Computed values

Task: estimate the r2SCAN result for InMo<sub>3</sub>Se<sub>3</sub> [P6<sub>3</sub>/m, hexagonal].
Answer: cell volume (Z = 2) 318.6 Å³

Q: What does EAM (force field) give for ordered Mo<sub>0.25</sub>W<sub>0.75</sub>Pt<sub>2</sub> [C2/m, monoclinic]?
A: The cell volume (24 atoms) is 381.8 Å³ and the volume per atom is 15.91 Å³.

Task: estimate the PET-OMAD-S (machine-learned potential) result for In5AlAs4Sb2 [Pm].
Answer: cell volume (12 atoms) 352.4 Å³

Q: What does r²SCAN+rVV10 give for SrMnGe [P4/nmm, tetragonal]?
A: The cell volume is 161.0 Å³, the number of atoms in the cell is 6 and the volume per atom is 26.84 Å³.

Task: estimate the r2SCAN result for Ti3Ni2Pt2As4 [Pm].
Answer: cell volume (Z = 1) 171.9 Å³ and volume per atom 15.63 Å³

Q: What does PBEsol give for Li3NiIr5Zn [Cm]?
A: The cell volume (20 atoms) is 261.0 Å³.

Q: What does r2SCAN give for barium nickel tantalate [P-3m1, trigonal]?
A: The cell volume (Z = 1) is 203.4 Å³.

Q: What does SCAN+rVV10 give for MgZn3S2Se2 [R3m] (remark: doubtful: the cell isn't fully relaxed)?
A: The cell volume (hexagonal axes) is 516.6 Å³ and the number of formula units Z is 3.